- AgCuZnGeTe4 (space group I-4): DFT (r2SCAN) cell volume 461.4 Å³, number of formula units Z 2, volume per atom 28.84 Å³
- Ga2NP (space group P-4m2): DFT-PBEsol cell volume V 61.48 Å³, number of formula units Z 1
- Sc-Cu compound ScCu2 (space group I4/mmm): DFT-PBEsol unit cell volume (6 atoms) 87.12 Å³, volume per atom 14.52 Å³
- Mn6Fe6Ga2AsP (space group I-42m): DFT-PBEsol volume of the unit cell (32 atoms) 365.1 Å³
- CaY2ScSe4 (space group P2/m): DFT (r2SCAN) conventional cell volume (8 atoms) 187.0 Å³
- CaZr2S3 (calcium zirconium sulfide) (space group P-3m1): r2SCAN+rVV10 unit cell volume (6 atoms) 115.7 Å³
- ZrWTe8 (zirconium tungsten telluride) (space group P422): DFT-PBEsol unit cell volume 286.5 Å³, number of formula units Z 1, volume per atom 28.65 Å³
- Ba3HfZr2O9 (barium hafnium zirconium oxide) (space group P4/mmm): DFT (r2SCAN) conventional cell volume (Z = 1) 221.6 Å³
- V2AlC (space group R-3m): DFT-PBEsol unit cell volume (hexagonal axes, 12 atoms) 144.0 Å³
- Ni-Pd-Au-In compound NiPdAu2In8 (space group I4/mmm): BEEF-vdW unit cell volume 575.5 Å³, number of atoms in the cell 24, volume per atom 23.98 Å³
- Ti3VAl2C2 (titanium vanadium aluminum carbide) (space group P3m1): PET-OMat-S (machine-learned potential) volume of the conventional unit cell (8 atoms) 107.8 Å³, volume per atom 13.48 Å³
- Ni8Cd (space group I4/mmm): HISS (remark: doubtful: the cell isn't fully relaxed) volume of the conventional unit cell (Z = 2) 233.6 Å³
- RbBeInF6 (rubidium beryllium indium fluoride) (space group P21/m): DFT (r2SCAN) conventional cell volume 229.9 Å³, number of atoms in the cell 18, volume per atom 12.77 Å³
- Pt-Pb compound PtPb2 (space group Fm-3m): DFT (r2SCAN) unit cell volume 308.4 Å³, number of atoms in the cell 12
- Ta3NbHf2C6 (tantalum niobium hafnium carbide) (space group P3m1): TPSS unit-cell volume (12 atoms) 139.4 Å³
- alpha-Na2IrO3: BEEF-vdW cell volume V (Z = 4) 283.9 Å³
- Mg-Mn-Fe-Pt compound Mg3Mn2FePt6 (space group Cmmm): MACE-MPA-0 (machine-learned potential) (remark: not the ground state) unit cell volume 365.8 Å³, number of formula units Z 2, volume per atom 15.24 Å³
- Au-In-Bi compound Au2In2Bi (space group P3m1): DFT (r2SCAN) cell volume V 127.0 Å³, number of atoms in the cell 5
- Sc-Pd-Al compound ScPdAl4 (space group Cmcm): DFT (r2SCAN) cell volume V (24 atoms) 413.3 Å³
- Ce3Pd20Si6 (cerium palladium silicide) (space group Fm-3m): DFT (r2SCAN) volume of the unit cell (116 atoms) 1864 Å³
- YTaO4 (yttrium tantalum oxide) (space group P-4m2): PET-OMat-S (machine-learned potential) volume of the unit cell 69.98 Å³, number of formula units Z 1
- InAuB2C2 (space group P-3m1): r2SCAN+rVV10 (remark: doubtful: it relaxed to a cell whose proportions differ from the given one's by over 8%) volume of the unit cell (Z = 1) 68.50 Å³
- cubic CoSe2 (space group Pa-3): hybrid DFT (HSE06) unit cell volume 212.9 Å³, number of formula units Z 4, volume per atom 17.74 Å³
- TaNb2P3 (tantalum niobium phosphide) (space group Fdd2): DFT-PBEsol unit-cell volume (48 atoms) 745.3 Å³, volume per atom 15.53 Å³